Simulation summary

| Crystal | Space group | System | Method | Remark | Result |
|---|---|---|---|---|---|
| TaGa2Al | I-4m2 | - | PBEsol + spin-orbit coupling | - | electron–phonon mass-enhancement parameter λ 0.09; partial λ of the lowest three phonon branches relative to λ_tot 24 %; SC transition temperature (Tc) 0.00 K; superconducting Tc from anisotropic theory 0.00 K; phonon-enhanced Sommerfeld coefficient 1.4 mJ/(K² mol of formula units); N_↑(EF) + N_↓(EF) 0.14 per eV per atom |
| orthorhombic MnVNb | Imma, No. 74 | - | DFT-r2SCAN | - | magnitude of the V quadrupole coupling constant 1.80 MHz; highest V NQR frequency 0.381 MHz; principal EFG component Vzz at the Mn site -2.22 ×10²¹ V/m²; Mn-site field-gradient asymmetry parameter 0.28; magnitude of the Mn quadrupole coupling constant 17.7 MHz; highest Mn NQR frequency 5.24 MHz |
| monoclinic ScAuS2 | P2/c, No. 13 | - | DFT-r2SCAN | - | electron effective mass in a direction tilted 14 degrees from the a axis 0.30 m₀; me* at 14° from the ab-plane normal 0.77 m₀; electron effective mass along the b axis 1.1 m₀ |
| monoclinic Au5Ta | C2/m, No. 12 | - | DFT-r2SCAN | - | computed electronic band gap Eg with SOC included 0.00 eV |
| monoclinic Sn2HfTe6 | C2/m, No. 12 | -1% uniaxial strain along [001] | r2SCAN+D3(BJ) | - | longest Sn–neighbour distance in the first coordination sphere 3.022 Å |
| Sr2DyPuO6 | P21/c | - | r2SCAN+U | - | first-neighbor distance r(Pu–O) 2.14 Å; first-neighbor distance r(Dy–O) 2.25 Å; first-neighbor distance r(Sr–O) 2.50 Å |
| tetragonal FeK6Br8 | I4/mmm, No. 139 | - | r2SCAN+U+rVV10 | - | mean atoms-in-molecules (AIM) charge on K 0.84 e; mean atoms-in-molecules (AIM) charge on Fe 1.27 e; mean atoms-in-molecules (AIM) charge on Br -0.79 e |
| tetragonal Ru3MgSc4 | P4/mmm, No. 123 | - | DFT-r2SCAN | - | electronic density of states at the Fermi level N(EF) 0.68 per eV per atom |
| tetragonal Pd4Pt5Ru (110) surface | P4/mmm, No. 123 | 7.7 Å film | DFT-r2SCAN | - | mean distance to the closest neighbouring atom 2.678 Å; slab thickness between the outermost nuclei 5.924 Å; smallest interatomic separation 2.576 Å |
| triclinic SnHg2Cu2O5 | P-1, No. 2 | - | r2SCAN+U+rVV10 | - | magnetic moment per atom 0.0 μ_B/atom |
| monoclinic strontium chromate | P21/c, No. 14 | hole transport | r2SCAN + spin-orbit coupling | The holes are so heavy that they may hop rather than move in bands, which the calculation assumes | max. power factor/τ (T = 300 K) 7.1 ×10¹⁰ W/(m K² s); max. power factor/τ (T = 600 K) 8.7 ×10¹⁰ W/(m K² s); max. power factor/τ (T = 900 K) 9.0 ×10¹⁰ W/(m K² s) |
| rhombohedral IrAuO4 | R-3, No. 148 | - | DFT-r2SCAN | - | ρ_calc 10.21 g cm⁻³; cohesion energy 4.04 eV atom⁻¹; DOS at EF 0.494 per eV per atom |
| Pd5GaP | P4/mmm | - | DFT-r2SCAN | - | elastic stiffness C11 251 GPa; elastic stiffness C12 171 GPa; elastic stiffness C13 127 GPa; elastic stiffness C33 276 GPa; elastic stiffness C44 66.5 GPa; elastic stiffness C66 107 GPa |
| cubic VGaBa2O6 | Fm-3m, No. 225 | - | mTASK | - | computed Eg^dir 2.426 eV |
| trigonal AgYP2Se6 | P-31c, No. 163 | - | r2SCAN+rVV10 | - | area-normalized exfoliation energy 16.2 meV/Å^2; per-atom exfoliation energy 61 meV/atom; ionization potential (IP) of the isolated layer 6.00 eV; monolayer electron affinity 4.04 eV |
| P-3m1 MgBr2(0001)/Fm-3m BaS(100) heterostructure | - | - | r2SCAN+rVV10 with HSE06 band edges | - | barrier height for holes going from MgBr2 to BaS -3.08 eV; barrier height for electrons going from BaS to MgBr2 -0.683 eV |
| GeSb2Te4 | R3m | Sn on Sb's site, site 3a at 0 0 0.48 | r2SCAN+rVV10 with HSE06 band edges | Its formation energy is below zero at every Fermi level, so either the crystal takes up this defect in bulk, or a competing phase that would limit it isn't listed | (0/1-) defect level above the top of the valence band 0.00 eV; (0/1-) defect level below the bottom of the conduction band 0.40 eV |
| S impurity on the As site at the Pd(001)/GaAs(001) interface | - | 0.78×10¹⁴ per cm² | DFT-r2SCAN | the reference site may not be converged; an idealized interface; this method failed its lab check on Si and Ge | energy of segregation to the interface from within GaAs -0.99 eV |
| monoclinic Nb2Pb2O7 | C2/m, No. 12 | - | G0W0+BSE | - | lowest direct exciton binding energy 0.504 eV; energy of the first bright exciton 3.982 eV; refractive index at 589 nm including excitonic effects 2.365 |
| trigonal Lu3SeS2 | P-3m1, No. 164 | - | DFT-r2SCAN | - | superconducting gap variation over the Fermi surface (r2SCAN) 54 %; ξ0 (clean limit, r2SCAN) 82 nm; London magnetic penetration depth of the defect-free crystal from r2SCAN 51 nm; electron–phonon coupling constant times mean square phonon energy in r2SCAN 174 meV²; logarithmic average phonon frequency ω_log 8.5 meV |
| trigonal ordered Rb0.5K2.5P | P3m1, No. 156 | -1.5% biaxial strain in the (0001) plane | PET-OMat-S+D3(BJ) (machine-learned potential) | - | strain energy per atom 1.980 meV/atom; average in-plane stress (tensile positive) -0.636 GPa |
| monoclinic Sn2K2Se5 | C2/c, No. 15 | - | r2SCAN+rVV10 | - | mass-specific isochoric heat capacity at 298 K 0.305 J/g·K |
| triclinic CrIn2F6 | P-1, No. 2 | - | r2SCAN+U shifted to the HSE06 gap | - | RI at 589 nm (47° from the c axis) 1.65; refractive index at 589 nm for light polarized at 33° to a 1.76; refractive index at 589 nm in a direction 34° from the b axis 1.82 |
| orthorhombic TeSO4 | Ima2, No. 46 | - | DFT-r2SCAN | - | first-neighbor distance r(S–O) 1.52 Å; first-neighbor distance r(Te–O) 1.90 Å |